At the DFT-HSE06 level, the Vac_O defect in rutile (O₂Ti) (remark: further charges may be stable) shows an emission FWHM at 300 K for hole capture in charge state +1 of 0.62 eV. According to r²SCAN with HSE06 band edges, Li on Sr's site in Sr4CaO5 [I4/m] (remark: further charges may be stable) has a PL FWHM (300 K, electron capture, initial charge 0) of 0.57 eV. According to r²SCAN with HSE06 band edges, the Vac_O defect in Ba₃CF₇O₃Sc [Cmcm] (Wyckoff site 8g, x = 0.1, y = 0.59, z = 0.25) (remark: further charges may be stable) has a PL FWHM (300 K, electron capture, initial charge +1) of 1.10 eV. According to r²SCAN with HSE06 band edges, the F_O defect in MgO₆Ta₂ [Pbcn] (8d site (0.08, 0.12, 0.59)) has an emission FWHM at 300 K for hole capture in charge state 0 of 0.71 eV. At the r²SCAN with HSE06 band edges level, the S_N defect in LiN₃ [C2/m] (Wyckoff site 4i, x = 0.38, y = 0, z = 0.26) (remark: further charges may be stable) shows an emission FWHM at 300 K for hole capture in charge state -1 of 0.72 eV. According to r²SCAN+rVV10 with HSE06 band edges, the Seᵢ defect in BaHgSe₂ [Pmc2₁] (remark: further charges may be stable) has a PL FWHM (300 K, electron capture, initial charge +1) of 0.31 eV. According to r²SCAN with HSE06 band edges, the As_Ge defect in KTP-type GeKO₅P (Wyckoff position 4a (0.25, 0.75, 0.81)) (remark: further charges may be stable) has an emission FWHM at 300 K for hole capture in charge state -1 of 0.80 eV. At the r²SCAN with HSE06 band edges level, the N_O defect in Bi₂F₂O₉Rb₂Se₃ [Cm] (Wyckoff position 2a (0.94, 0, 0.42)) shows a PL FWHM (300 K, electron capture, initial charge 0) of 0.65 eV. At the r²SCAN with HSE06 band edges level, Se vacancy in LaCuOSe [P4/nmm] (remark: further charges may be stable) shows an emission FWHM at 300 K for hole capture in charge state -2 of 0.35 eV. At the r²SCAN with HSE06 band edges level, the C_O defect in kotoite (B₂Mg₃O₆) (Wyckoff site 4g, x = 0.25, y = 0.68, z = 0) (remark: further charges may be stable) shows a PL FWHM (300 K, electron capture, initial charge 0) of 0.80 eV. At the DD-RSH-CAM level, the Al_Ge defect in rutile GeO₂ [P4₂/mnm] (remark: further charges may be stable) shows a PL FWHM (300 K, electron capture, initial charge 0) of 0.81 eV. At the r²SCAN with HSE06 band edges level, the Ba_K defect in K₂O₃Ti [Cmcm] (remark: further charges may be stable) shows an emission FWHM at 300 K for hole capture in charge state 0 of 0.66 eV. According to r²SCAN+rVV10 with HSE06 band edges, the Vac_S defect in Dy₄S₄Te₃ [C2/m] (Wyckoff site 4g, x = 0, y = 0.28, z = 0) (remark: further charges may be stable) has an emission FWHM at 300 K for hole capture in charge state +1 of 0.46 eV. At the r²SCAN+rVV10 with HSE06 band edges level, Se on As's site in ZnAs2O4 [P21/c] (site 4e at 0.49 0.72 0.91) (remark: further charges may be stable) shows an emission FWHM at 300 K for hole capture in charge state -1 of 0.58 eV. According to r²SCAN+rVV10 with HSE06 band edges, the Vac_O defect in O₂Te [C2/c] has a PL FWHM (300 K, electron capture, initial charge +2) of 0.58 eV. At the r²SCAN with HSE06 band edges level, the N_Se defect in Na₂PtSe₂ [Cmc2₁] (Wyckoff position 4a (0, 0.05, 0.26)) shows an emission FWHM at 300 K for hole capture in charge state -1 of 0.34 eV. According to r²SCAN with HSE06 band edges, the Vac_Mg defect in Ca₃MgO₄ [Cmmm] has a PL FWHM (300 K, electron capture, initial charge -1) of 0.63 eV. According to r²SCAN with HSE06 band edges, the F_O defect in beta-HfMo₂O₈ [C2/c] (8f site at (0.09, 0.11, 0.58)) (remark: further charges may be stable) has an emission FWHM at 300 K for hole capture in charge state 0 of 0.67 eV. At the r²SCAN with HSE06 band edges level, the Sb_Li defect in Li₃O₄Sb [P2/c] (on the 2e position, fractional coordinates 0, 0.07, 0.25) (remark: further charges may be stable) shows an emission FWHM at 300 K for hole capture in charge state +3 of 0.81 eV. According to r²SCAN+rVV10 with HSE06 band edges, the As_S defect in HfS₃ [Cmcm] (Wyckoff site 8g, x = 0.2, y = 0.91, z = 0.25) has an emission FWHM at 300 K for hole capture in charge state -1 of 0.28 eV. According to DFT-HSE06, the Cuᵢ defect in orthorhombic F₃Y [Pnma] (remark: further charges may be stable) has a PL FWHM (300 K, electron capture, initial charge +2) of 0.89 eV. At the r²SCAN with HSE06 band edges level, the Vac_O defect in B₂CaLi₄O₆ [Pnnm] (Wyckoff site 4g, x = 0.07, y = 0.65, z = 0) (remark: further charges may be stable) shows an emission FWHM at 300 K for hole capture in charge state 0 of 0.91 eV. According to r²SCAN with HSE06 band edges, the Vac_Se defect in Mg₂SSe [R3̄m] (remark: further charges may be stable) has an emission FWHM at 300 K for hole capture in charge state +1 of 0.53 eV. According to r²SCAN with HSE06 band edges, the Oᵢ defect in bromellite (BeO) (remark: further charges may be stable) has an emission FWHM at 300 K for hole capture in charge state -2 of 1.13 eV.